Calculated properties

SrPbTi2O6 (space group P4/mmm) by LAK => cell volume V (Z = 1) 123.9 Å³, volume per atom 12.39 Å³
KNa2Pb2Cl8 (space group P-1) by PET-MAD-S 1.6 (machine-learned potential) => unit cell volume (13 atoms) 399.2 Å³
Cs4CdZnSn2 (space group C2/m, monoclinic) by DFT-r2SCAN => unit cell volume 726.3 Å³, number of formula units Z 2
HfSiO4 (space group P4/mmm, tetragonal) by DFT-r2SCAN => unit cell volume 55.97 Å³, number of formula units Z 1
Ca4Ni2RuC5 (space group C2, monoclinic) by DFT-r2SCAN => conventional cell volume (Z = 2) 385.9 Å³
antifluorite Li2Se (space group Fm-3m) by LDA+SOC => conventional cell volume (12 atoms) 202.6 Å³
TiAuNiGa (space group F-43m) by vdW-DF3-opt1 => volume of the conventional unit cell (16 atoms) 231.3 Å³
Co2NiPt2 (space group Amm2, orthorhombic) by DFT-r2SCAN => cell volume 256.0 Å³, number of atoms in the cell 20